With r2SCAN, we obtain for the (111) surface plane of vanadium ruthenium arsenide (VRuAs) [F-43m] (outermost layer V, subsurface Ru, from the bulk band edges) a surface ionization potential of 4.02 eV.

Calculations on the (100) surface plane of magnesium nickel oxide (Mg7NiO8) [P4/mmm] (outermost layer Mg4O4, subsurface Mg3NiO4, from the bulk band edges) with r2SCAN+U yield a surface ionization potential of 5.06 eV.

With HSE06, we obtain for manganese chromate(112) [Cmcm] (outermost layer O, subsurface O, from the bulk band edges) a surface ionization potential of 7.04 eV.

Calculations on the (101) surface plane of thallium aluminum arsenide (TlAlAs2) [I-42d] with r2SCAN yield a surface ionization potential of 4.89 eV.

With HSE06, we obtain for the (001) surface plane of gadolinium zinc oxide (Gd2ZnO4) [C2/m] (outermost layer O, subsurface Gd, from the bulk band edges) a surface ionization potential of 6.84 eV.

With HSE06, we obtain for the (101) surface of AcZnAsO [P4/nmm] (7.6 Å film) a surface ionization potential of 4.55 eV.

With HSE06, we obtain for Ag2CuAsS4(001) [I-4] (outermost layer Ag (out of AgCu), subsurface 2 S, from the bulk band edges) a surface ionization potential of 5.52 eV.

With r2SCAN, we obtain for Cu2GeTeS2(110) [Imm2] (outermost layer half a layer of Te, subsurface Cu, from the bulk band edges) a surface ionization potential of 5.32 eV.

With r2SCAN, we obtain for the (100) surface of Fe2CrSi [Fm-3m] (ending in CrSi over 2 Fe, from the bulk band edges) a surface ionization potential of 3.76 eV.

With r2SCAN, we obtain for the (001) surface plane of barium gold phosphide (BaAu2P4) [Fddd] (outermost layer half a layer of Ba, subsurface 2 P, from the bulk band edges) a surface ionization potential of 2.36 eV.

Calculations on BaTeS3(001) [Pnma] (outermost layer S, subsurface Ba, from the bulk band edges) with r2SCAN+rVV10 yield a surface ionization potential of 4.94 eV.

With r2SCAN, we obtain for strontium aluminate(001) [C2] (outermost layer O, subsurface Al, from the bulk band edges) a surface ionization potential of 7.60 eV.